Computed values

[r2SCAN] KCrP2S7 (space group C2), (10-1) surface, ending in S over S, P, S, KCrS3, S and P: moment within spheres of topmost atoms (Cr) = 2.67 μB
[r2SCAN] O11 V6 (space group P1̄), (102) face, top layer V₂O₂, then O: moment within spheres of topmost atoms (V) = 1.25 μB
[r2SCAN] La1 O3 Pt1 (space group Pbcm), (100) face, top layer LaO₂, then O: moment within spheres of topmost atoms (Pt) = 0.51 μB
[r2SCAN+U] Ba2 Co1 O6 U1 (space group Fm3̄m), (111) face, top layer half a plane of Co, then BaO₃: moment within spheres of topmost atoms (Co) = 2.33 μB
[r2SCAN+U] Mn1 O6 Sb1 V1 (space group Pbcn), (001) face, top layer O, then O and O: moment within spheres of topmost atoms (Mn) = 4.07 μB
[r2SCAN] Eu5Pb3 (space group I4/mcm), (110) surface, ending in half a plane of Eu2Pb2 over 2 Eu: moment within spheres of topmost atoms (Eu) = 7.01 μB
[r2SCAN] α-MnSe, (210) face, top layer MnSe, then MnSe: moment within spheres of topmost atoms (Mn) = 4.26 μB
[r2SCAN] Co5Ga (space group C2/m), (110) surface, ending in half a plane of Ga over Co: moment within spheres of topmost atoms (Co) = 2.04 μB
[r2SCAN] Gd1 P2 Ru2 (space group I4/mmm), (001) face, top layer half a plane of Gd, then P: moment within spheres of topmost atoms (Gd) = 7.11 μB
[r2SCAN+U] Mg1 Mo2 O5 (space group Cmcm), (100) face, top layer half a plane of Mg1 Mo2 O5, then Mg1 Mo2 O5: moment within spheres of topmost atoms (Mo) = 0.98 μB
[r2SCAN+U] B6 Ba2 Mn1 O12 (space group R3̄), (101̄1) face, top layer O, then O: moment within spheres of topmost atoms (Mn) = 4.05 μB
[r2SCAN] Gd2 O15 W4 (space group P2₁/c), (011) face, top layer O, then 2 O: moment within spheres of topmost atoms (Gd) = 6.82 μB
[r2SCAN] orthorhombic CuNb₂O₆, (001) face, top layer O, then O and O: moment within spheres of topmost atoms (Cu) = 0.67 μB
[r2SCAN] Fe1 Ge3 Mn2 (space group Cmmm), (110) face, top layer half a plane of MnGe, then Ge: moment within spheres of topmost atoms (Mn) = 3.46 μB
[r2SCAN] Co3 Si5 Y2 (space group C2/c), (121̄) face, top layer Co3 Si5 Y2, then Co3 Si5 Y2: moment within spheres of topmost atoms (Co) = 1.00 μB